First-principles data

rVV10 run on HfNbS4 (#10) finished: volume of the conventional unit cell (Z = 1) = 126.7 Å³
r²SCAN run on InGa6Sn2 (C2/m) finished: volume of the conventional unit cell (18 atoms) = 414.5 Å³, volume per atom = 23.03 Å³
rigid-ion Morse (force field) run on Mg2ZnO3 (#11) finished: volume of the conventional unit cell (Z = 2) = 112.4 Å³, volume per atom = 9.367 Å³
r²SCAN run on Li5ZnAlSn (#160) finished: volume of the conventional unit cell (hexagonal axes) = 389.5 Å³, number of formula units Z = 3, volume per atom = 16.23 Å³
r²SCAN run on Sr2HfRuO6 (#127) finished: volume of the conventional unit cell = 255.1 Å³, number of formula units Z = 2
SevenNet-l3i5 (machine-learned potential) run on BaCaZr2O6 (Pmm2) finished: volume of the conventional unit cell = 150.5 Å³, number of formula units Z = 1
HSE run on NaSmO2 (C2/c) finished: volume of the conventional unit cell = 471.4 Å³, number of formula units Z = 8
MACE-MPA-0 (machine-learned potential) run on tetragonal HfO2 finished: volume of the conventional unit cell (Z = 2) = 67.51 Å³
AM05 run on antiperovskite Co3GaN finished: volume of the conventional unit cell (5 atoms) = 50.66 Å³
GGA-PBEsol run on InGa2BP4 (#160) finished: volume of the conventional unit cell (hexagonal axes) = 459.5 Å³, number of formula units Z = 3, volume per atom = 19.15 Å³
r²SCAN run on Cd2GeSiAs4 (#82) finished: volume of the conventional unit cell (16 atoms) = 393.6 Å³
r2SCAN+SOC run on SrLaPS (#160) finished: volume of the conventional unit cell (hexagonal axes, Z = 3) = 337.1 Å³
r²SCAN run on Ti3ZnAl2 (#123) finished: volume of the conventional unit cell (Z = 1) = 95.34 Å³
GGA-PBE run on RbCd4As3 (C2/m) finished: volume of the conventional unit cell = 451.8 Å³, number of formula units Z = 2, volume per atom = 28.23 Å³
GGA-PBE run on Ca2ZrTiO6 (#225) finished: volume of the conventional unit cell (40 atoms) = 515.8 Å³, volume per atom = 12.90 Å³
r²SCAN run on HoThAl4 (#71) finished: volume of the conventional unit cell (12 atoms) = 260.9 Å³, volume per atom = 21.74 Å³
r²SCAN run on CuGaSeS (Pmm2) finished: volume of the conventional unit cell = 80.44 Å³, number of atoms in the cell = 4, volume per atom = 20.11 Å³
r2SCAN+rVV10 run on CdMnGa4Se8 (#81) finished: volume of the conventional unit cell (14 atoms) = 351.1 Å³
revPBE run on B2 YIr finished: volume of the conventional unit cell (2 atoms) = 41.04 Å³
SevenNet-0 (machine-learned potential) run on TiSiO4 (#113) finished: volume of the conventional unit cell (12 atoms) = 111.8 Å³
GGA-PBE run on Ba4FeNiO8 (#7) finished: volume of the conventional unit cell (Z = 2) = 480.0 Å³, volume per atom = 17.14 Å³
r²SCAN run on SrSnTeO6 (P312) finished: volume of the conventional unit cell (Z = 1) = 131.7 Å³
r²SCAN run on NaGa2Al2 (I4/mmm) finished: volume of the conventional unit cell (10 atoms) = 194.4 Å³
r²SCAN run on YSc3Al8 (#156) finished: volume of the conventional unit cell = 222.6 Å³, number of formula units Z = 1
r²SCAN run on TiNi2Ir (#123) finished: volume of the conventional unit cell = 49.88 Å³, number of atoms in the cell = 4
PET-OMAD-S (machine-learned potential) run on TiNb2N3 (#164) finished: volume of the conventional unit cell (6 atoms) = 60.63 Å³
r²SCAN run on MgB2O4 (Pc) finished: volume of the conventional unit cell (14 atoms) = 116.5 Å³
PBEsol0 run on Cd3ZnSe2Te2 (#160) finished: volume of the conventional unit cell (hexagonal axes, 24 atoms) = 703.3 Å³
WC run on Lu2WMo (#99) finished: volume of the conventional unit cell (4 atoms) = 83.31 Å³
r2SCAN0 run on rutile-type ZnF2 finished: volume of the conventional unit cell = 68.04 Å³, number of atoms in the cell = 6, volume per atom = 11.34 Å³
r²SCAN run on Zr2NiCu (#11) finished: volume of the conventional unit cell = 136.1 Å³, number of atoms in the cell = 8, volume per atom = 17.01 Å³
GGA-PBEsol run on ScCu2 (#74) finished: volume of the conventional unit cell (12 atoms) = 180.0 Å³